First-principles data

According to r²SCAN+rVV10 with HSE06 band edges, P6$_{3}$/m Si$_{3}$N$_{4}$ (10$\bar{1}$0) with a Pnma LaRhO$_{3}$ (001) overlayer has a valence-band offset (LaRhO$_{3}$ minus Si$_{3}$N$_{4}$) of 0.38 eV and a conduction-band offset (LaRhO$_{3}$ minus Si$_{3}$N$_{4}$) of -3.26 eV.

At the r2SCAN level, amorphous Cu75Y25 (remark: a learned potential made the glass) shows a mass per unit volume of 7.16 g cm⁻³.

At the r²SCAN shifted to the HSE06 gap level, RbRuF$_{5}$ in C2/c shows a real part of the refractive index for E ∥ b at 589 nm of 1.63, a refractive index along a* (λ = 589 nm) of 1.65 and an index of refraction along c at a wavelength of 589 nm of 1.83.

At the rev-vdW-DF2 level, r-boron monosulfide in R$\bar{3}$m shows a lowest optical-branch frequency at the BZ center (negative for an imaginary mode) of 203.6 1/cm, an average lattice thermal conductivity at room temperature of 137.3 W/mK, a κ$_{ph}$(300 K) perpendicular to the c axis of 203.1 W/mK, a lattice thermal conductivity in the c direction at room temperature of 5.791 W/mK and an isotopically pure lattice thermal conductivity κ$_{pure}$ at room temperature, averaged over x, y and z of 152.3 W/mK.

According to r²SCAN+rVV10 with HSE06 band edges, a phosphorene/MoSi$_{2}$N$_{4}$ heterobilayer (remark: this method failed a lab check: barrier for holes) has a valence-band offset (MoSi$_{2}$N$_{4}$ minus phosphorene) of -0.610 eV.

According to HSE06, Ag$_{2}$CuIn in I4/mmm has an atomic volume of 17.3 Å^3/atom.

According to r²SCAN with HSE06 band edges, zinc on the silver site in AgZnAlF$_{6}$ in P$\bar{3}$1c (in the growth that favours it most) has a defect formation energy of the +1 charge state for E$_{F}$ at the valence band edge of -0.15 eV, a defect formation energy of the 0 charge state for E$_{F}$ at the valence band edge of 3.49 eV and a defect formation energy of the -1 charge state for E$_{F}$ at the valence band edge of 7.74 eV.

According to r2SCAN, a scandium substitutional on zirconium in Ba$_{2}$ZrRhO$_{6}$ in Fm$\bar{3}$m (1 in 4) has a DOS within ~0.4 eV of E$_{F}$ of 0.321 states/eV per atom, a spin polarisation of the electronic states near the Fermi level of -76.28 %, a net magnetic moment of the simulation cell (spin only) of 5 Bohr magnetons and a largest local magnetic moment (spin contribution) of 0.718 Bohr magnetons.

According to PBEsol+DMFT at 600 K, Sr$_{7}$Nb$_{5}$O$_{18}$ in P2$_{1}$/c (double counting: following, bands: pbesol, kelvin: 600) has a smaller of the magnetic-ion shares of the valence and conduction band edge states in DMFT, taken as 0 when no gap exists or a wide band sets it of 0.00 %.

At the PBEsol+DMFT at 600 K with a fixed double counting level, Fe$_{5}$Si$_{2}$B in I4/mcm shows a smaller of the magnetic-ion shares of the valence and conduction band edge states in DMFT, taken as 0 when no gap exists or a wide band sets it of 0.00 %.

At the r2SCAN level, La$_{6}$Ce$_{3}$N$_{10}$ in Cm shows a magnetic moment per atom of 0.00 μB per atom.

According to r²SCAN+rVV10, SrEuAg2Sb2 in P-3m1 has a magnetic moment per atom of 0.00 μB per atom.